HSE06 run on SiSeS in C2/m, F_Se finished: (0/+1) CTL above the VBM = 1.67 eV, (0/+1) CTL below the CBM = 1.48 eV, (−1/0) CTL above the VBM = 2.43 eV, (−1/0) CTL below the CBM = 0.71 eV
DD-RSH-CAM run on SrCa8As6 in R-3, Ca_i (remark: further charges may be stable) finished: (+1/+2) CTL above the VBM = 2.09 eV, (+1/+2) CTL below the CBM = 0.24 eV, (0/+1) CTL above the VBM = 2.27 eV, (0/+1) CTL below the CBM = 0.06 eV